Calculated properties

TaRuCo (space group P63/mmc)
functional: SG4
lowest optical phonon frequency at Γ (imaginary shown as negative): 89.62 cm^-1

orthorhombic KGaH₂ (space group Cmcm)
functional: r2SCAN
calculated lowest direct bandgap: 1.46 eV

rhombohedral PdAu₂Al₄ (space group R3̄m)
functional: SevenNet-l3i5 (machine-learned potential)
stiffness matrix element C11: 102.0 GPa
stiffness matrix element C12: 102.2 GPa
stiffness matrix element C13: 91.96 GPa
stiffness matrix element C33: 177.9 GPa
stiffness matrix element C44: 33.26 GPa

tetragonal Ba₂LaFe₃O₈ (space group P4/mmm)
functional: r2SCAN
AFM ordering temperature (TN): 651 K
T_ord (mean field): 995 K
Curie–Weiss temperature: -1010 K
spin wave (SW) bandwidth WSW: 120 meV
spin-wave velocity along the fastest direction: 39 km s⁻¹
min. magnon speed: 23 km s⁻¹

orthorhombic SrGa₂Al (space group Pnma)
functional: r2SCAN
C44: 29.3 GPa
C55: 46.0 GPa
C66: 46.7 GPa

orthorhombic HfScRu (space group Pmmm)
functional: r2SCAN
volume: 18.7 A^3/atom

Rb3Ca2RhO6 (space group C2/m)
functional: r2SCAN
rhodium site moment: 0.98 Bohr magnetons

BaRh3GeB (space group Cmcm)
functional: r2SCAN
optical dielectric constant (real part, 633 nm): 2.8
ε2 at 633 nm: 18